According to PBEsol+DMFT, Hf₄CoSi in I422 has an electronic heat capacity coefficient γ of 14.196 mJ/(mol K²).
At the DFT-r2SCAN level, Pd5Cu4 in I4/mmm shows an energy above hull of 28 meV/atom, a cohesive energy of 4.09 eV/atom, a states at Fermi level of 0.61 per eV per atom, an unenhanced Sommerfeld coefficient of 12.87 mJ/(mol K²) and a density of 10.74 g/cm³.
At the DFT-r2SCAN level, Fe₈Co in I4/mmm shows an energy above hull of 2 meV/atom, a cohesive energy of 4.73 eV/atom, a states at Fermi level of 0.71 per eV per atom, an unenhanced Sommerfeld coefficient of 14.94 mJ/(mol K²) and a density of 8.01 g/cm³.
At the PBEsol+DMFT level, NbPd2 in Fmmm shows an electronic heat capacity coefficient γ of 6.192 mJ/(mol K²).
At the DFT-r2SCAN level, calcium scandium silicate garnet (Ca3Sc2Si3O12) shows an isochoric heat capacity (50 K) of 24 J/(mol K), an isochoric heat capacity (100 K) of 110 J/(mol K), an isochoric heat capacity (200 K) of 260 J/(mol K), an isochoric heat capacity (298 K) of 344 J/(mol K), an isochoric heat capacity (600 K) of 446 J/(mol K) and an isochoric heat capacity (1000 K) of 478 J/(mol K).
At the DFT-r2SCAN level, Y₃ZnS₂ in Immm shows an energy above hull of 30 meV/atom, a cohesive energy of 4.91 eV/atom, a states at Fermi level of 0.43 per eV per atom, an unenhanced Sommerfeld coefficient of 6.06 mJ/(mol K²) and a density of 4.90 g/cm³.
According to DFT-r2SCAN, ZnPdScO₄ in C2/c has an isochoric heat capacity (50 K) of 17.5 J/(mol K), an isochoric heat capacity (100 K) of 52.5 J/(mol K), an isochoric heat capacity (200 K) of 108.5 J/(mol K), an isochoric heat capacity (298 K) of 136.5 J/(mol K), an isochoric heat capacity (600 K) of 163.8 J/(mol K) and an isochoric heat capacity (1000 K) of 170.1 J/(mol K).
According to r2SCAN+U, trirutile Ta₂VO₆ has an isochoric heat capacity (50 K) of 23.4 J/(mol K), an isochoric heat capacity (100 K) of 65.7 J/(mol K), an isochoric heat capacity (200 K) of 133.2 J/(mol K), an isochoric heat capacity (298 K) of 169.2 J/(mol K), an isochoric heat capacity (600 K) of 207.0 J/(mol K) and an isochoric heat capacity (1000 K) of 217.8 J/(mol K).
According to DFT-r2SCAN, TlZn(SO₄)Cl in P2₁/c has a vibrational entropy (50 K) of 48.8 J/(mol K), a vibrational entropy (100 K) of 102.4 J/(mol K), a vibrational entropy (200 K) of 178.4 J/(mol K), a vibrational entropy (298 K) of 232.8 J/(mol K), a vibrational entropy (600 K) of 347.2 J/(mol K) and a vibrational entropy (1000 K) of 442.4 J/(mol K).
At the PBEsol+DMFT level, a film with its surfaces parallel to the (100) planes of cobalt diselenide (CoSe2) (with a thickness of about 9 Å) shows an electronic heat capacity coefficient γ of 8.715 mJ/(mol K²).
According to DFT-r2SCAN, cadmium chromium selenide spinel (CdCr2Se4) has an isochoric heat capacity (50 K) of 49.0 J/(mol K), an isochoric heat capacity (100 K) of 108.5 J/(mol K), an isochoric heat capacity (200 K) of 152.6 J/(mol K), an isochoric heat capacity (298 K) of 163.8 J/(mol K), an isochoric heat capacity (600 K) of 171.5 J/(mol K) and an isochoric heat capacity (1000 K) of 173.6 J/(mol K).
At the DFT-r2SCAN level, La2Pt3In5 in Cmc21 shows an energy above hull of 0.0 meV/atom, a cohesive energy of 4.58 eV/atom, a states at Fermi level of 0.56 per eV per atom, an unenhanced Sommerfeld coefficient of 13.1 mJ/(mol K²), a density of 10.45 g/cm³ and a formation energy with spin-orbit coupling of -0.878 eV/atom.
At the PBEsol+DMFT level, IrNi₁₁ in P-62m shows an electronic heat capacity coefficient γ of 149.6 mJ/(mol K²).
According to DFT-r2SCAN, Sr2Ag4InSn3 in P-4m2 has an energy above hull of 17 meV/atom, a cohesive energy of 3.09 eV/atom, a states at Fermi level of 0.42 per eV per atom, an unenhanced Sommerfeld coefficient of 9.8 mJ/(mol K²), a density of 7.06 g/cm³ and a formation energy with spin-orbit coupling of -0.371 eV/atom.
According to DFT-r2SCAN, Sc₆InGa₅ in Immm has an energy above hull of 64 meV/atom, a cohesive energy of 3.99 eV/atom, a states at Fermi level of 0.44 per eV per atom, an unenhanced Sommerfeld coefficient of 12.6 mJ/(mol K²) and a density of 5.27 g/cm³.
According to r2SCAN+rVV10, LaTeS in P4/nmm has an energy above hull of 64 meV/atom, a cohesive energy of 5.17 eV/atom, a states at Fermi level of 0.22 per eV per atom, an unenhanced Sommerfeld coefficient of 1.59 mJ/(mol K²), a density of 6.12 g/cm³ and a formation energy with spin-orbit coupling of -1.900 eV/atom.
At the DFT-r2SCAN level, ZrMn₂Pt₉ in P4/mmm shows an energy above hull of 8 meV/atom, a cohesive energy of 5.99 eV/atom, a states at Fermi level of 0.73 per eV per atom, an unenhanced Sommerfeld coefficient of 20.8 mJ/(mol K²), a density of 17.56 g/cm³ and a formation energy with spin-orbit coupling of -0.689 eV/atom.
At the DFT-r2SCAN level, Eu₃TcO₆ in R-3 shows an energy above hull of 0.0 meV/atom, a cohesive energy of 5.81 eV/atom, a states at Fermi level of 1.09 per eV per atom, an unenhanced Sommerfeld coefficient of 25.8 mJ/(mol K²) and a density of 7.22 g/cm³.
According to DFT-r2SCAN, famatinite (Cu₃SbS₄) has a vibrational entropy (50 K) of 33.6 J/(mol K), a vibrational entropy (100 K) of 93.6 J/(mol K), a vibrational entropy (200 K) of 193.6 J/(mol K), a vibrational entropy (298 K) of 264.8 J/(mol K), a vibrational entropy (600 K) of 397.6 J/(mol K) and a vibrational entropy (1000 K) of 498.4 J/(mol K). In the lab, Cu3SbS4 (I-42m) shows a standard entropy of 298 J/(mol K) (298 K, EMF).
At the r2SCAN+rVV10 level, Sr₃NbAs₄ in Pnma shows an energy above hull of 89 meV/atom, a cohesive energy of 4.19 eV/atom, a states at Fermi level of 0.11 per eV per atom, an unenhanced Sommerfeld coefficient of 2.00 mJ/(mol K²) and a density of 4.87 g/cm³.
According to DFT-r2SCAN, Sc2Mg2Zn in Cmmm has an energy above hull of 91 meV/atom, a cohesive energy of 2.68 eV/atom, a states at Fermi level of 0.70 per eV per atom, an unenhanced Sommerfeld coefficient of 8.30 mJ/(mol K²) and a density of 3.06 g/cm³.
At the r2SCAN+U level, Ca₃Mn₂Ir₂O₁₂ in P1 shows an energy above hull of 101 meV/atom, a states at Fermi level of 0.17 per eV per atom, an unenhanced Sommerfeld coefficient of 7.8 mJ/(mol K²), a density of 6.26 g/cm³ and a formation energy with spin-orbit coupling of -1.987 eV/atom.
According to PBEsol+DMFT, Pd₅Ni in P4/mmm has an electronic heat capacity coefficient γ of 49.668 mJ/(mol K²).
At the DFT-r2SCAN level, La₈Y₂Mg in C2/m shows an energy above hull of 70 meV/atom, a cohesive energy of 3.72 eV/atom, a states at Fermi level of 1.34 per eV per atom, an unenhanced Sommerfeld coefficient of 34.8 mJ/(mol K²) and a density of 5.49 g/cm³.
According to DFT-r2SCAN, RbMnRuAs₂ in I-4m2 has an energy above hull of 43 meV/atom, a cohesive energy of 3.71 eV/atom, a states at Fermi level of 0.52 per eV per atom, an unenhanced Sommerfeld coefficient of 6.20 mJ/(mol K²) and a density of 5.74 g/cm³.
At the PBEsol+DMFT level, Zr₃Co₃ZnHg₂ in Amm2 shows an electronic heat capacity coefficient γ of 23.958 mJ/(mol K²).
According to DFT-r2SCAN, CaRh₂Ga₉ in P6/mmm has an energy above hull of 55 meV/atom, a cohesive energy of 3.63 eV/atom, a states at Fermi level of 0.22 per eV per atom, an unenhanced Sommerfeld coefficient of 6.2 mJ/(mol K²) and a density of 6.71 g/cm³.
According to DFT-r2SCAN, amorphous Fe₄₀Ni₄₀B₂₀ (remark: a learned potential made the glass) has a vibrational entropy at 300 K of 3.09 k_B per atom and a zero-point energy of 47.7 meV/atom.
At the PBEsol+DMFT level, NbSe₄ in P4/mcc shows an electronic heat capacity coefficient γ of 2.580 mJ/(mol K²).
According to PBEsol+DMFT, Nb6FeSb2 in P-62m (on the lattice of Zr6FeSb2) has an electronic heat capacity coefficient γ of 23.535 mJ/(mol K²).
According to DFT-r2SCAN, Ca₂YZn₄Si₄ in Immm has an energy above hull of 5 meV/atom, a cohesive energy of 3.49 eV/atom, a states at Fermi level of 0.32 per eV per atom, an unenhanced Sommerfeld coefficient of 8.2 mJ/(mol K²) and a density of 4.31 g/cm³.
According to PBEsol+DMFT, CuCo₃Al₂ in P4/mmm has an electronic heat capacity coefficient γ of 18.564 mJ/(mol K²).